{"compound": "CeBaNaSbO6", "space_group": "No. 216", "method": "SevenNet-l3i5+D3(BJ) (machine-learned potential)", "cell volume (40 atoms) [Å³]": 600.3, "volume per atom [Å³]": 15.01}